Simulation summary

## AgCu2PSe4 (I-42m)
vdW-DF-cx results
cell volume V: 350.8 Å³
number of formula units Z: 2
volume per atom: 21.92 Å³

## SrZrAu2Zn2 (P-3m1, #164)
PBEsol results
unit cell volume (6 atoms): 125.9 Å³

## YCoC2 (Amm2, #38)
PBE results
cell volume V: 96.35 Å³
number of formula units Z: 2
volume per atom: 12.04 Å³

## wolframite-type indium vanadate (P2/c, #13)
PET-MAD-S 1.6 (machine-learned potential) results
unit-cell volume: 131.9 Å³
number of atoms in the cell: 12

## ZrMo2Si6 (C222, #21)
PET-MAD-S 1.6 (machine-learned potential) results
unit-cell volume (18 atoms): 255.7 Å³

## Hf2N2Te (P-3m1, #164)
r²SCAN+rVV10 results
volume of the unit cell (Z = 1): 81.05 Å³

## RbCd2BO3BrCl (R3, #146)
r²SCAN+D3(BJ) results
cell volume (hexagonal axes, Z = 3): 699.5 Å³

## Y4HfRh5 (P4/mmm, #123)
r²SCAN+D3(BJ) results
volume of the unit cell: 190.9 Å³
number of atoms in the cell: 10

## Sn5Se4Te (I4/mmm)
PBEsol results
conventional cell volume (20 atoms): 546.7 Å³
volume per atom: 27.33 Å³

## CuIn2PSe2 (I-4m2, #119)
r²SCAN results
conventional cell volume (Z = 2): 299.5 Å³
volume per atom: 24.96 Å³

## La2MgCoO6 (R-3, #148)
r²SCAN+U results
unit cell volume (hexagonal axes): 344.1 Å³
number of atoms in the cell: 30
volume per atom: 11.47 Å³

## HoPd5Si (P4/mmm)
r²SCAN results
cell volume (Z = 1): 113.3 Å³

## CaBi (P63/mmc, #194)
HSE06 results
unit cell volume (4 atoms): 139.5 Å³
volume per atom: 34.88 Å³

## WTlOI2Br2 (C2/m, #12)
rVV10 results
unit cell volume (14 atoms): 409.6 Å³
volume per atom: 29.26 Å³

## Ta2VO6 (C2/m, #12)
HSE06 results
cell volume (18 atoms): 226.2 Å³

## SrPd3Au2 (P6/mmm)
PBEsol results
cell volume (Z = 1): 114.6 Å³